Compound	Space group	Functional	Result
Ti3Pt	Pm-3n	PET-OMat-S (machine-learned potential)	cell volume V (Z = 2) 128.0 Å³; volume per atom 16.01 Å³
CaY2O4	Fd-3m	AM05	cell volume V (Z = 8) 874.0 Å³; volume per atom 15.61 Å³
Eu2Fe2Ge2C	C2/m	r²SCAN	cell volume V 253.4 Å³; number of atoms in the cell 14
ZrNbFe2Ir2Ga2	P-4m2	MACE-MPA-0 (machine-learned potential)	cell volume V 118.9 Å³; number of formula units Z 1
NaCaRh4Ge4	P4/mmm	r²SCAN	cell volume V (Z = 1) 177.5 Å³; volume per atom 17.75 Å³
RbKNaSb	F-43m	PET-OMat-S (machine-learned potential)	cell volume V 573.6 Å³; number of formula units Z 4
Pb4SnS4Se	R-3m	GAM	cell volume V (hexagonal axes, Z = 3) 872.5 Å³
K3Sc3TeSe5	Cm	PET-OMat-S (machine-learned potential)	cell volume V (24 atoms) 665.0 Å³; volume per atom 27.71 Å³
PbSnO3 (lead metastannate)	P4mm	LDA	cell volume V (5 atoms) 68.37 Å³
BaCaP2As2	P-1	HSEsol	cell volume V (12 atoms) 289.2 Å³; volume per atom 24.10 Å³
Y12Co6Al	Im-3	r²SCAN	cell volume V (38 atoms) 916.6 Å³
Pb2CdS2Se	Cm	r²SCAN	cell volume V 323.2 Å³; number of formula units Z 2
CsCl-type CoTi	-	r²SCAN	cell volume V 26.69 Å³; number of atoms in the cell 2
Co2SbO6	P-31m	GGA-PBEsol	cell volume V (Z = 1) 85.17 Å³
K2TaBiO6	Fm-3m	GGA-PBEsol	cell volume V (Z = 4) 540.6 Å³
InGa2BP4	P3m1	GGA-PBE	cell volume V 159.7 Å³; number of formula units Z 1
CaRhIn	Pnma	r²SCAN	cell volume V (Z = 4) 261.8 Å³
Sr3Rh2Pd2As4	P-3m1	r²SCAN	cell volume V 247.1 Å³; number of atoms in the cell 11
diamond-cubic Ge	Fd-3m	GFN1-xTB (tight binding)	cell volume V (8 atoms) 195.1 Å³
BaMgAlSn2	I-4m2	r²SCAN	cell volume V 284.5 Å³; number of formula units Z 2
ScTaZnAs	Pmmn	GGA-PBEsol	cell volume V (8 atoms) 145.5 Å³
Sc2ZrAg	Fm-3m	LDA	cell volume V (16 atoms) 317.3 Å³
Sr4ON2	Cmc21	r²SCAN+rVV10	cell volume V (Z = 4) 552.2 Å³
Y6NiGe2	P-62m	OFR2	cell volume V 219.1 Å³; number of formula units Z 1